HSE06 predicts that S on As's site next to a vacancy of In in CuAu-I ordered InGaAs2 [P-4m2] (an ordered alloy) has a total magnetisation (charge state -1) of 1 μB and a total magnetisation (charge state -2) of 0 μB. HSE06 predicts that the Fᵢ–Sb(Si) center in zinc blende SiGe (ordered alloy) has a total magnetisation (charge state 0) of 0 μB. HSE06 gives the Nᵢ–In(Ga) center in wurtzite GaN [#186] (remark: In_Ga–N_i(-1) is lower with its parts further apart) a total magnetisation (charge state -1) of 0 μB. HSE06 gives the V(Si)–P(Si) center in 3C-SiC [#216] (remark: P_Si–v_Si(+1) can rearrange into a lower defect; P_Si–v_Si can rearrange into a lower defect; another spin is within 0.1 eV) a total magnetisation (charge state +1) of 0 μB. HSE06 predicts that the point defect Mg(Hf) in m-HfO₂ (remark: the host may rearrange around Mg_Hf(+1)) has a total magnetisation (charge state +1) of 1 μB. HSE06 predicts that the point defect Ti(Hf) in hafnon (HfSiO₄) has a total magnetisation (charge state +1) of 1 μB, a total magnetisation (charge state 0) of 0 μB, a total magnetisation (charge state -1) of 1 μB and a total magnetisation (charge state -2) of 2 μB. HSE06 predicts that the Cl(S)–Cl(S) center in sphalerite (ZnS) (remark: the host may rearrange around Cl_S–Cl_S(0)) has a total magnetisation (charge state 0) of 0 μB. HSE06 gives the Y(Ge)–Si(Ge) center in hexagonal GeO₂ (remark: Si_Ge–Y_Ge can rearrange into a lower defect; the host may rearrange around Si_Ge–Y_Ge(+2); another spin is within 0.1 eV) a total magnetisation (charge state +2) of 3 μB. HSE06 predicts that a vacancy of Sn next to interstitial H in rutile SnO2 [P42/mnm] (remark: the host may rearrange around v_Sn–H_i(0); v_Sn–H_i can rearrange into a lower defect) has a total magnetisation (charge state 0) of 1 μB. HSE06 predicts that the N(O)–N(O) center in cubic Sc₂O₃ [#206] has a total magnetisation (charge state +3) of 1 μB, a total magnetisation (charge state +2) of 2 μB, a total magnetisation (charge state +1) of 1 μB and a total magnetisation (charge state -2) of 0 μB. HSE06 predicts that the point defect As(N) in wurtzite AlN (remark: As_N can rearrange into a lower defect; another spin is within 0.1 eV) has a total magnetisation (charge state +2) of 2 μB. HSE06 predicts that the Se(Si)–Se(Si) center in diamond cubic Si [#227] has a total magnetisation (charge state +2) of 0 μB, a total magnetisation (charge state +1) of 1 μB and a total magnetisation (charge state 0) of 0 μB. HSE06 gives the Zr(Al)–N(O) center in alpha-Al₂O₃ [#167] (remark: N_O–Zr_Al(+4) may not be converged; the host may rearrange around N_O–Zr_Al(+4)) a total magnetisation (charge state +4) of 0 μB. HSE06 predicts that the Hᵢ–F(O) center in cubic In₂O₃ has a total magnetisation (charge state +2) of 0 μB. HSE06 gives the V(O)–V(In) center in InGaZnO₄ [#10] (ordered alloy) a total magnetisation (charge state 0) of 1 μB and a total magnetisation (charge state -1) of 0 μB. HSE06 predicts that the Li(Be)–B(Be) center in wurtzite BeO (remark: some electrons of B_Be–Li_Be(-4) may be the host's own; B_Be–Li_Be(-4) may not be converged) has a total magnetisation (charge state -4) of 0 μB. HSE06 predicts that Te on P's site next to a vacancy of Ga in zinc-blende GaP [F-43m] (remark: another spin is within 0.1 eV) has a total magnetisation (charge state +1) of 3 μB and a total magnetisation (charge state 0) of 2 μB. HSE06 gives the N(S)–Cl(S) center in 2H-WS₂ [#194] a total magnetisation (charge state 0) of 0 μB. HSE06 predicts that F on O's site next to K on Sn's site in α-SnO [P4/nmm] has a total magnetisation (charge state 0) of 0 μB. HSE06 predicts that the V(O)–Ga(Mg) center in periclase (MgO) has a total magnetisation (charge state +3) of 0 μB, a total magnetisation (charge state +2) of 1 μB, a total magnetisation (charge state +1) of 0 μB, a total magnetisation (charge state 0) of 1 μB and a total magnetisation (charge state -1) of 0 μB. HSE06 predicts that the Hᵢ–Sn(Zn) center in B4 ZnO has a total magnetisation (charge state +1) of 0 μB. HSE06 gives the V(Ga)–Zn(Ga) center in zinc blende GaAs (remark: Zn_Ga–v_Ga can rearrange into a lower defect) a total magnetisation (charge state -3) of 1 μB and a total magnetisation (charge state -4) of 0 μB. HSE06 predicts that the V(Y)–V(O) center in bixbyite Y₂O₃ has a total magnetisation (charge state -1) of 0 μB, a total magnetisation (charge state -2) of 1 μB and a total magnetisation (charge state -3) of 0 μB. HSE06 gives the Y(Zr)–Ti(Hf) center in HfZrO₄ [#7] (ordered alloy) (remark: the host may rearrange around Ti_Hf–Y_Zr(+1)) a total magnetisation (charge state +1) of 2 μB. HSE06 gives the V(B)–N(B) center in hexagonal BN (remark: N_B–v_B(+2) may not be converged) a total magnetisation (charge state +2) of 1 μB. HSE06 predicts that the Y(Zr)–Cl(O) center in monoclinic ZrO₂ (remark: the host may rearrange around Cl_O–Y_Zr(+2)) has a total magnetisation (charge state +2) of 0 μB.